DFT results

Formula, Symmetry, Functional, Remark, Result
Na2CeMnSe4, P2/m, r2SCAN meta-GGA, -, conventional cell volume (Z = 1) 196.7 Å³
C4H6N2S2Ge, "Pmmn, no. 59", SevenNet-l3i5+D3(BJ) (machine-learned potential), doubtful: it relaxed to a cell whose proportions differ from the given one's by over 8%, unit cell volume 390.1 Å³; number of formula units Z 2
W3Ta4, "Fmmm, no. 69", r2SCAN meta-GGA, -, unit cell volume 477.2 Å³; number of formula units Z 4
Cu2SrSe4, "I4_1/a, no. 88", r2SCAN meta-GGA, -, volume of the conventional unit cell 685.0 Å³; number of atoms in the cell 28
CsLiFeCl4, P-1, r²SCAN+U+rVV10, -, volume of the unit cell (Z = 2) 350.1 Å³
ordered In0.5Ga2.5N2As, "P1, no. 1", DFT (PBEsol), -, unit-cell volume (12 atoms) 181.5 Å³
K4Rb4SeS3, "Pm, no. 6", MACE-MPA-0 (machine-learned potential), -, unit cell volume 409.2 Å³; number of formula units Z 1; volume per atom 34.10 Å³
MgS (magnesium monosulfide), "R3m, no. 160", PET-OMat-S+D3(BJ) (machine-learned potential), -, conventional cell volume (hexagonal axes) 1068 Å³; number of atoms in the cell 48; volume per atom 22.25 Å³
Ga2TlZnRh4, "I4/mmm, no. 139", r2SCAN meta-GGA, -, unit cell volume (32 atoms) 463.0 Å³
Zn2ZrSi, "P4/mmm, no. 123", AM05, -, volume of the conventional unit cell 61.61 Å³; number of formula units Z 1
VTi3SiC2, "Cmcm, no. 63", vdW-DF3-opt2, -, cell volume V (28 atoms) 338.8 Å³
SrPbAsI, Pmm2, PET-OMAD-S+D3(BJ) (machine-learned potential), -, unit-cell volume 172.6 Å³; number of formula units Z 1